Computed values

Calculations on Rb₂VTe₃O₁₂ (space group R3̄m) with PBE+U yield a volume of the conventional unit cell (hexagonal axes, Z = 3) of 799.7 Å³. With r2SCAN meta-GGA, we obtain for CsSc₂ZrTe₂ (space group P4/mmm) a volume of the conventional unit cell of 176.3 Å³, a number of formula units Z of 1 and a volume per atom of 29.39 Å³.